When Li3U2PuS6 [C2/m] is calculated with r2SCAN, the calculated whole band gap of the insulating spin is 3.06 eV.

We ran r2SCAN on CsNp2F8 [C2/m, no. 12] and found that its calculated whole band gap of the insulating spin is 6.41 eV.

When K3Ca2PtO6 [C2/m] is calculated with r2SCAN, the calculated whole band gap of the insulating spin is 2.79 eV.

When Eu3Al2As4 [C2/c, no. 15] is calculated with r²SCAN+rVV10, the calculated whole band gap of the insulating spin is 1.52 eV.